We ran DFT-r2SCAN on Ta3W [R-3m] and found that its formation energy from the elements is -0.03 eV per atom.
We ran DFT-r2SCAN on AgAlSnS4 [I-4] and found that its modulus of elasticity in shear is 17 GPa and its Young's modulus (Y) is 43.1 GPa.
When Ca4Se3 [R-3m] is calculated with DFT-HSE06, the formation energy from the elements is -1.85 eV per atom.
We ran r²SCAN+U+rVV10 on CuSeO4·5H2O [P-1] and found that its Cu 3d orbital occupancy per atom is 9.1, its DOS-weighted average of E − E_VBM over occupied Cu 3d states is -2.95 eV, its H 1s orbital occupancy per atom is 0.4, its DOS-weighted average of E − E_VBM over occupied H 1s states is -7.05 eV, its Se 4p orbital occupancy per atom is 1.4 and its DOS-weighted average of E − E_VBM over occupied Se 4p states is -5.42 eV.
When Fe2SnGe [P-3m1] is calculated with DFT-r2SCAN, the V/N is 19.3 A^3/atom.
When Sb2Se2Te [Cm] is calculated with HISS, the calculated electronic band gap is 0.70 eV.
When SrAu2SiTe4 [I222] is calculated with r²SCAN+rVV10, the electron effective mass along [010] is 0.30 m₀, the electron effective mass along a is 0.37 m₀ and the electron m* (∥ c) is 0.41 m₀.
We ran r²SCAN+rVV10 on P-3m1 NiTe2(0001) on P42/mnm SnO2(100) and found that its d_min (film–substrate) is 3.00 Å and its interfacial dipole is -1.42 eV.